r2SCAN+rVV10 with HSE06 band edges run on Ag2SnTe2Se (Cmc21), Sb-on-Sn substitution (Sb_Sn), in the growth that favours it most finished: ΔEf(q = -1) with the Fermi energy at the VBM = 0.77 eV
r2SCAN meta-GGA run on W2As3 (P21/m) finished: W-5d N(EF) per eV per W atom = 0.60, As-4s N(EF) per eV per As atom = 0.013, As-4p N(EF) per eV per As atom = 0.16
Boltzmann equation in r2SCAN, with Cl's mass set to 79.9 run on Ca6N3I2Cl (P-3m1), temperature: 300, grain: 20, mass of: Cl, mass: 79.9 finished: κl,avg (300 K, BTE, r2SCAN, mass of one element modified) = 3.90 W m⁻¹ K⁻¹, lattice thermal conductivity along the most conductive direction at room temperature (BTE, r2SCAN, atomic mass of one element changed) = 4.78 W m⁻¹ K⁻¹, r2SCAN BTE phonon thermal conductivity κph in the direction of poorest heat conduction at room temperature, with one element assigned a different mass = 2.14 W m⁻¹ K⁻¹, lattice thermal conductivity anisotropy κ_max/κ_min at room temperature with one element's mass changed (BTE, r2SCAN) = 2.23, mean phonon thermal conductivity of the isotopically pure crystal at room temperature from the Boltzmann transport equation in r2SCAN, with the mass of one element altered = 3.93 W m⁻¹ K⁻¹, average phonon linewidth-to-frequency ratio at room temperature from the r2SCAN Boltzmann transport equation with the mass of one element modified = 3.11 %
a calculation of Ce³⁺'s light (r2SCAN+U ΔSCF and a learned potential's force constants) run on LaGdSiO5 (P21/c), site: Gd finished: Ce³⁺ emission bandwidth at room temperature (each of the two bands) = 254 meV
r2SCAN meta-GGA run on Y3Pt2Zn4 (C2/m) finished: DOS at EF with SOC = 0.60 per eV per atom, SOC-corrected cohesive energy = 3.95 eV atom⁻¹
r2SCAN+rVV10 run on amorphous Zr87Hf13 oxide (remark: a learned potential made the glass) finished: minimum thermal conductivity at room temperature (Cahill-Pohl model) = 1.0 W m⁻¹ K⁻¹, Cahill–Pohl κ_min(T → ∞) = 1.2 W m⁻¹ K⁻¹, P-wave velocity VP = 5.74 km s⁻¹, shear wave velocity = 2.90 km s⁻¹
r2SCAN meta-GGA run on AgCuHgSnS4 (I-4) (remark: may be too low, without LO-TO splitting) finished: phonon cutoff frequency = 345 cm⁻¹
r2SCAN+D3(BJ) run on Ti3PtSe8 (P-3m1) finished: lowest q = 0 optical phonon frequency ν_opt (minus sign if imaginary) = 18.99 cm⁻¹